orthorhombic CaVO3 (Pnma), double counting: following, kelvin: 600
functional: r2SCAN+DMFT at 600 K
minimum of the magnetic-ion character at the VBM and at the CBM (DMFT, 0 if gapless or if the gap is set by a wide band): 0.00 %

NaCaNdF6 (P3)
functional: DFT (r2SCAN)
remark: 4f moments left out
net magnetic moment μ: 0.0 μB per atom

orthorhombic ZnRbI3 (#36)
functional: r2SCAN+rVV10
m_e* along a: 0.24 m₀
m_e*[010]: 0.38 m₀
conduction-band effective mass along c: 1.5 m₀

D022 vanadium trialuminide (#139)
functional: DFT (r2SCAN)
atomic volume: 14 Å³/atom

Zn2GeSiSb4 (I-4)
functional: TASK
calculated band gap E_g: 0.7 eV

rhombohedral Ni13Mg2Ca3 (#166)
functional: DFT (r2SCAN)
atomic volume: 14 Å³/atom

orthorhombic CuYPbS3 (#62), 300 K
functional: DFT (r2SCAN)
lattice thermal conductivity: 0.69 W/m·K
κ_lat without phonon-isotope scattering: 0.70 W/m·K
lattice thermal conductivity at a grain size of 100 nm: 0.66 W/m·K
thermal diffusivity α (lattice only): 0.39 mm²/s
isochoric volumetric heat capacity: 1.79 MJ/(m³ K)
heat-capacity-weighted phonon–phonon linewidth in per cent of frequency: 7.0

monoclinic GaCa2GeN (#11), 300 K
functional: DFT (r2SCAN)
lattice thermal conductivity κ_L of an individual 100 nm crystallite along the a axis: 2.4 W/m·K
grain-interior phonon thermal conductivity parallel to b at 100 nm grain size: 3.2 W/m·K
single-grain lattice thermal conductivity κ_l (c axis, 100 nm grain): 1.3 W/m·K